{"compound": "BaPtZn", "space_group": "P6_3/mmc", "system": "[11-20] axis strained uniaxially by +2%", "method": "DFT (PBEsol)", "electronic DOS in a window of about ±0.2 eV centered on the Fermi energy [states/eV per atom]": 0.454, "strain energy [meV atom⁻¹]": 1.316, "uniaxial stress σ (positive in tension) [GPa]": 0.932}
{"compound": "Rb2Li2SiO4", "space_group": "P-1", "method": "DFT (r2SCAN)", "mean atomic volume [Å³ per atom]": 14.2}
{"compound": "Si3C", "space_group": "P-4m2", "system": "electron carriers", "method": "r²SCAN with spin–orbit coupling", "remark": "The undoped crystal's own electrons and holes change the coefficient by 10 μV/K or more up to 10²⁰ per cm³ at 300 K, up to 10²⁰ at 600 K and up to 10²¹ at 900 K, and the second set's often at heavier doping and lower temperature too. Those values, of which some even have their sign reversed, hang on the overlap, and on giving electrons and holes the same relaxation time. r2SCAN can close a real gap. HSE06 gives these bands no gap", "thermopower S with 1e+18 carriers/cm³ at 300 K [μV/K]": 12, "thermopower S with 1e+19 carriers/cm³ at 300 K [μV/K]": 11, "thermopower S with 1e+20 carriers/cm³ at 300 K [μV/K]": 2, "thermopower S with 1e+21 carriers/cm³ at 300 K [μV/K]": -21}
{"compound": "LuYCr2O8", "space_group": "F222", "method": "r²SCAN+U", "magnetization [T]": 0.15}
{"compound": "Cu10Hg3Zn2Sn5S20(11-4) surface", "space_group": "C2", "system": "Cu10S10 termination above Hg3Zn2Sn5S10, from the bulk band edges", "method": "DFT (r2SCAN)", "surface electron affinity [eV]": 5.48}
{"compound": "Na2ZnSn2S6", "space_group": "Fdd2", "method": "r²SCAN and r²SCAN+rVV10", "low-frequency dielectric constant": 8.3}
{"compound": "Hf4GaC3", "space_group": "P6_3/mmc", "method": "DFT (r2SCAN)", "Re εr at 633 nm wavelength": 3.9, "imaginary part of the dielectric constant at a wavelength of 633 nm": 23}
{"compound": "La3CoTe", "space_group": "P63/m", "method": "r²SCAN+rVV10", "net magnetization [Bohr magnetons per atom]": 0.56}
{"compound": "In2Al3As4P", "space_group": "R3m", "method": "DFT (PBEsol)", "lowest optical-branch frequency at the BZ center (negative for an imaginary mode) [cm-1]": 34.93}
{"compound": "rock-salt SrO", "space_group": "Fm-3m", "system": "v_Sr", "method": "r²SCAN with HSE06 band edges", "no-phonon line energy for electron trapping by the defect in charge state -1 [eV]": 3.45, "Franck-Condon shift dFC for capture of an electron by a center of charge -1 [eV]": 0.88, "mean phonon energy Eph for capture of an electron by the -1 charge state [meV]": 38, "Huang–Rhys factor (lower bound) for electron capture in the -1 charge state": 23.2, "classical nonradiative multiphonon (NMP) barrier for electron capture in charge state -1 [eV]": 1.87, "photoluminescence peak energy for radiative recombination of a conduction-band electron with the defect in charge state -1 [eV]": 2.57}
{"compound": "SrSeO3", "space_group": "P2_1/c", "method": "DFT (r2SCAN)", "enthalpy of formation [eV atom⁻¹]": -2.05, "expt.": "SrSeO3 (phase not stated): formation enthalpy = -250.4 kcal/mol (298 K)"}
{"compound": "SrMg2Cu2", "space_group": "I4/mmm", "method": "optB88-vdW", "lowest optical-branch frequency at the BZ center (negative for an imaginary mode) [cm-1]": 107.2}
{"compound": "In3GaP3As", "space_group": "Amm2", "system": "+3% (001) biaxial strain, out-of-plane dimension fixed", "method": "TASK", "calculated minimum direct band gap [eV]": 1.050}
{"compound": "δ2-MoN", "method": "DFT (r2SCAN)", "magnitude of CQ(N) [MHz]": 0.598, "highest NQR transition frequency for N [MHz]": 0.449}
{"compound": "La5PtIn2", "space_group": "Pbam", "method": "DFT (r2SCAN)", "interband imaginary permittivity ε″ at 0.5 eV": 76, "interband imaginary permittivity ε″ at 0.75 eV": 52, "interband imaginary permittivity ε″ at 1 eV": 36, "interband imaginary permittivity ε″ at 1.25 eV": 28, "interband imaginary permittivity ε″ at 1.5 eV": 22, "interband imaginary permittivity ε″ at 2 eV": 17}
{"compound": "TaPt6Al", "space_group": "P4/mmm", "method": "DFT (r2SCAN)", "absorption cross section per unit volume of a small sphere in water from 400 to 700 nm [μm²/μm³]": 7.2, "absorption cross section per unit volume of a small sphere in water from 700 to 1350 nm [μm²/μm³]": 2.4}